Sr3Au2Sn [P4/mmm] by r2SCAN -> lightness (L*) 78, CIELAB red-green coordinate a* 3, b* 18, CIELAB chroma 18
In₈AgSr₂ [P4/mmm] by r2SCAN -> lightness (L*) 91, CIELAB red-green coordinate a* 0.00, b* 1, CIELAB chroma 1
RuS [P4/nmm] by r2SCAN+rVV10 -> lightness (L*) 73, CIELAB red-green coordinate a* -4, b* 0.00, CIELAB chroma 4
La₆Ge₃TeS₂ [C2/m] by r2SCAN+rVV10 -> lightness (L*) 62, CIELAB red-green coordinate a* 2, b* -4, CIELAB chroma 5
Mn4Co3Ni [I4/mmm] by r2SCAN -> lightness (L*) 75, CIELAB red-green coordinate a* -1, b* -3, CIELAB chroma 4
ZnCu₂NiY [Imm2] by r2SCAN -> lightness (L*) 82, CIELAB red-green coordinate a* 0.00, b* 3, CIELAB chroma 3
Ga₃V₇H₂ [Cmmm] by r2SCAN -> lightness (L*) 80, CIELAB red-green coordinate a* 1, b* 2, CIELAB chroma 2
AgPd₅As₂ [Immm] by r2SCAN -> lightness (L*) 80, CIELAB red-green coordinate a* 2, b* 11, CIELAB chroma 11
Sn₄Ag₃MgCa₂ [P-4m2] by r2SCAN -> lightness (L*) 75, CIELAB red-green coordinate a* 5, b* -3, CIELAB chroma 6
PbZn₂As₂ [P-3m1] by r2SCAN -> lightness (L*) 81, CIELAB red-green coordinate a* 0.00, b* -7, CIELAB chroma 7
PtNa₃H₄ [Cmcm] by r2SCAN -> lightness (L*) 67, CIELAB red-green coordinate a* 0.00, b* 2, CIELAB chroma 2
CuYbSb₂ [P4/nmm] by r2SCAN -> lightness (L*) 70, CIELAB red-green coordinate a* 15, b* 8, CIELAB chroma 17
SnPt₃La₂Si₄ [P-4m2] by r2SCAN -> lightness (L*) 75, CIELAB red-green coordinate a* -1, b* 1, CIELAB chroma 2
CrLaC [P4/nmm] by r2SCAN+rVV10 -> lightness (L*) 75, CIELAB red-green coordinate a* -4, b* 7, CIELAB chroma 8
Ba₃Li₄Sb₄ [Immm] by r2SCAN+rVV10 -> lightness (L*) 66, CIELAB red-green coordinate a* -2, b* -7, CIELAB chroma 7
Au₂PdZr [Pmmn] by r2SCAN -> lightness (L*) 73, CIELAB red-green coordinate a* 2, b* -3, CIELAB chroma 4
La8CuSn2 [C2/m] by r2SCAN -> lightness (L*) 80, CIELAB red-green coordinate a* -1, b* 3, CIELAB chroma 3
Ru₄CrTi₅ [P4/mmm] by r2SCAN -> lightness (L*) 81, CIELAB red-green coordinate a* 0.00, b* -1, CIELAB chroma 1
AlZn₃Nb₁₂ [Pmmm] by r2SCAN -> lightness (L*) 82, CIELAB red-green coordinate a* 3, b* 2, CIELAB chroma 3
Al₄Mg₇La₃ [C2/m] by r2SCAN -> lightness (L*) 82, CIELAB red-green coordinate a* -1, b* 0.00, CIELAB chroma 1
NH₄Te₂·NH₃ [P1] by r2SCAN+rVV10 -> lightness (L*) 53, CIELAB red-green coordinate a* -7, b* -9, CIELAB chroma 11
Bi₂GaPd₈ [C2/m] by r2SCAN -> lightness (L*) 81, CIELAB red-green coordinate a* 1, b* 5, CIELAB chroma 5
La₃Sb₂As [Immm] by r2SCAN+rVV10 -> lightness (L*) 66, CIELAB red-green coordinate a* 0.00, b* -2, CIELAB chroma 2
RuErGe [Pnma] by r2SCAN -> lightness (L*) 74, CIELAB red-green coordinate a* 1, b* 1, CIELAB chroma 2
Mo₄SrO₁₂ [Im-3m] by r2SCAN+U -> lightness (L*) 38, CIELAB red-green coordinate a* -3, b* -29, CIELAB chroma 29
Ir₃Te₂Se₄ [C2/m] by r2SCAN -> lightness (L*) 75, CIELAB red-green coordinate a* -1, b* -1, CIELAB chroma 1
AlNi₄Si [Pmc2₁] by r2SCAN -> lightness (L*) 80, CIELAB red-green coordinate a* 0.00, b* 10, CIELAB chroma 10
Zn₃Pt₄Zr [Pmma] by r2SCAN -> lightness (L*) 77, CIELAB red-green coordinate a* 4, b* 3, CIELAB chroma 4
VNbB₄ [Immm] by r2SCAN -> lightness (L*) 83, CIELAB red-green coordinate a* 1, b* 17, CIELAB chroma 17
Ca3HfPd4 [P4/mmm] by r2SCAN -> lightness (L*) 82, CIELAB red-green coordinate a* 5, b* 16, CIELAB chroma 17
Pd₅LaCaSb₂ [P4/mmm] by r2SCAN -> lightness (L*) 77, CIELAB red-green coordinate a* -2, b* 4, CIELAB chroma 5
YPt7Sn2P2 [I4/mmm] by r2SCAN -> lightness (L*) 81, CIELAB red-green coordinate a* -2, b* -1, CIELAB chroma 2